When I-42d SiO2(100) on P-6m2 WC(11-20) is calculated with r2SCAN+rVV10 (remark: this method missed its lab check), the bulk static dielectric constant of the film material along the film normal is 3.75 and the bulk ε∞,zz of the film material (z along the film normal) is 2.20.